DFT results

Cu3H2Mo2O10 (#2)
functional: r2SCAN+U
average Bader charge of Cu: 1.33 e
average Bader charge of Mo: 2.77 e
average Bader charge of O: -1.07 e
average Bader charge of H: 0.62 e

BaNiPtGe2 (I-4m2)
functional: DFT (r2SCAN)
average Bader charge of Ba: 1.33 e
average Bader charge of Ni: -0.13 e
average Bader charge of Pt: -1.00 e
average Bader charge of Ge: -0.10 e